DFT results

| Crystal | Symmetry | Theory | Absorption of a small sphere in water (400 to 700 nm) [μm²/μm³] | Absorption of a small sphere in water (700 to 1350 nm) [μm²/μm³] |
|---|---|---|---|---|
| Ba3Pd2Ge4 | C2/m | r²SCAN | 19 | 7.1 |